Computed values

When Ba2LiNaH6 (Fm-3m) is calculated with r2SCAN meta-GGA, the total magnetic moment per atom is 0.00 μ_B/atom.